DFT results

Compound  Space group  Case  Method  Remark  Mean magnitude of the group velocity on the Fermi surface [10⁵ m/s]
hcp Ba  P6_3/mmc  starting from the Cmcm structure  DFT (LDA)  doubtful  2.804
WCo2Ni  P4/mmm  +2.4% uniaxial strain along [001], other dimensions held  BLYP  -  2.373
AgCa3  P-6m2  -  DFT-PBEsol  doubtful  3.393
RuPtRhAl  F-43m  on the lattice of RuPtNiAl  rVV10  -  2.060
ZnRuY2  P4/mmm  -  WC  doubtful  4.474
InBSb2  Pmm2  -  PBEsol+SOC  doubtful  8.938
ZrLu3  Pm-3m  -  SOGGA  doubtful  2.672
Rh2MoW  Pmm2  -  rSCAN  doubtful  5.180
ZnAuRhZr  I-4m2  -  SCAN  -  2.814
hcp Al  -  -  DFT-HSE06  -  16.55